crystal & space group & functional & result \\
\hline
Sc8OSe4S3 & R-3m & r²SCAN & mean Bader charge (Sc) 1.59 e; mean Bader charge (O) -1.61 e; mean Bader charge (Se) -1.44 e; mean Bader charge (S) -1.78 e \\
La7SbSe5 & Cmcm & r2SCAN+rVV10 & mean Bader charge (La) 1.37 e; mean Bader charge (Sb) -1.92 e; mean Bader charge (Se) -1.54 e \\
C7H8Br3N & P21/c & r2SCAN+rVV10 & mean Bader charge (C) 0.14 e; mean Bader charge (H) 0.17 e; mean Bader charge (N) -1.36 e; mean Bader charge (Br) -0.32 e \\
tetragonal Cu1 O6 Pt1 Sr2 & I4/m, no. 87 & r2SCAN+U & mean Bader charge (Sr) 1.64 e; mean Bader charge (Cu) 1.28 e; mean Bader charge (Pt) 1.91 e; mean Bader charge (O) -1.08 e \\
gibbsite (aluminum hydroxide) & - & r2SCAN+rVV10 & mean Bader charge (Al) 2.60 e; mean Bader charge (O) -1.47 e; mean Bader charge (H) 0.61 e \\
tetragonal Ag1 Ba2 Zn1 & P4/mmm, no. 123 & r²SCAN & mean Bader charge (Ba) 1.09 e; mean Bader charge (Ag) -1.13 e; mean Bader charge (Zn) -1.04 e \\
triclinic C$_{19}$H$_{17}$NO$_{2}$ & P$\bar{1}$, no. 2 & r2SCAN+rVV10 & mean Bader charge (C) 0.15 e; mean Bader charge (H) 0.05 e; mean Bader charge (O) -1.23 e; mean Bader charge (N) -1.33 e \\
CaRhGe & P4/nmm & r²SCAN & mean Bader charge (Ca) 1.34 e; mean Bader charge (Rh) -0.71 e; mean Bader charge (Ge) -0.62 e \\
monoclinic Ag2 In1 & C2/c, no. 15 & r²SCAN & mean Bader charge (Ag) -0.17 e; mean Bader charge (In) 0.34 e \\
Nb2BeB & Amm2 & r²SCAN & mean Bader charge (Nb) 0.82 e; mean Bader charge (Be) 0.60 e; mean Bader charge (B) -2.24 e \\
Sc2InSe4 & Cmcm & r²SCAN & mean Bader charge (Sc) 1.80 e; mean Bader charge (In) 0.98 e; mean Bader charge (Se) -1.14 e \\
Sc2V4Fe3C3 & C2/c & r²SCAN & mean Bader charge (Sc) 1.61 e; mean Bader charge (V) 1.14 e; mean Bader charge (Fe) -0.81 e; mean Bader charge (C) -1.79 e \\